Ti2AlC(0001) [P6_3/mmc] deposited on PbS(111) [Fm-3m] / r2SCAN+rVV10 with HSE06 band edges (remark: this method failed a lab check: a barrier's change between two metals on one substrate) / hole barrier height 0.909 eV